With r2SCAN, we obtain for neutral V_{N} in InHf3N2 (indium hafnium nitride) [#194] a vacancy formation energy of the most electronegative element of 3.73 eV and a vacancy-induced change in total magnetic moment of 0.00 μB.